Simulation summary

CaMgNi6C2 [P4/mmm, tetragonal] / DFT-PBE / cell volume V (Z = 1): 117.1 Å³
VSI [P2_1/m, monoclinic] / r²SCAN+rVV10 / unit cell volume (6 atoms): 153.6 Å³
Ti4CN2 [I4/mmm] / DFT-PBEsol / unit cell volume (14 atoms): 150.7 Å³
MgZrRhIn [F-43m] / PET-OMat-S (machine-learned potential) / volume of the conventional unit cell: 302.8 Å³ / number of formula units Z: 4
TaAl [R-3m, rhombohedral] / revPBE / conventional cell volume (hexagonal axes, 6 atoms): 105.1 Å³
HfTi2P [Cmcm] / DFT-r2SCAN / unit cell volume: 264.8 Å³ / number of atoms in the cell: 16 / volume per atom: 16.55 Å³
FeBe4Al [F-43m] / DFT-r2SCAN / cell volume: 217.7 Å³ / number of atoms in the cell: 24 / volume per atom: 9.070 Å³
Sc2Mg3Os [P4/mmm, tetragonal] / DFT-r2SCAN / volume of the unit cell: 125.8 Å³ / number of atoms in the cell: 6 / volume per atom: 20.96 Å³
CaAgHgScO4 [P2/m, monoclinic] / DFT-r2SCAN / conventional cell volume: 121.4 Å³ / number of formula units Z: 1
InGaSe2 [I222] / DFT-PBE / cell volume V: 425.0 Å³ / number of formula units Z: 4
LiNi3O6 [R3, rhombohedral] / r²SCAN+U / unit-cell volume (hexagonal axes, 30 atoms): 267.6 Å³ / volume per atom: 8.920 Å³
Rb2LiTlCl6 [Fm-3m, cubic] / DFT-PBEsol / cell volume: 1063 Å³ / number of atoms in the cell: 40
tetragonal copper cadmium germanium selenide / BEEF-vdW / volume of the conventional unit cell: 393.8 Å³ / number of atoms in the cell: 16
NiAs-type palladium monotelluride / WC / conventional cell volume: 84.25 Å³ / number of atoms in the cell: 4
Ni10InSn5 [Immm, orthorhombic] / DFT-r2SCAN / conventional cell volume: 448.8 Å³ / number of atoms in the cell: 32
rock-salt ScN [Fm-3m] / revTPSS / unit cell volume (8 atoms): 91.95 Å³
Cu3Bi3Te5Se [Cm, monoclinic] / PET-OMAD-S (machine-learned potential) (remark: doubtful: the cells may differ in a second way, such as a distortion that only some of them made, so their differences needn't come from the stated change) / cell volume: 644.4 Å³ / number of atoms in the cell: 24
NbSiSe4Br4 [P-1] / r²SCAN+D4 / conventional cell volume (20 atoms): 619.4 Å³
SrAg4Sb2 [R-3m] / DFT-r2SCAN / cell volume (hexagonal axes, 21 atoms): 495.6 Å³
Ag4TiTe4 [I-42m, tetragonal] / r²SCAN+rVV10 / volume of the unit cell (Z = 2): 517.9 Å³
hcp Ru [P63/mmc] / GFN1-xTB (tight binding) / cell volume V (2 atoms): 28.13 Å³
tin monoselenide (SnSe) [R3m, rhombohedral] / DFT-HSE06 / volume of the unit cell (hexagonal axes, 6 atoms): 166.9 Å³
K6OSI2 [Fm-3m, cubic] / PBEsol+D3(BJ) / unit-cell volume (Z = 4): 1283 Å³
SnSi [Cm, monoclinic] / MACE-MPA-0 (machine-learned potential) / unit cell volume: 326.6 Å³ / number of formula units Z: 6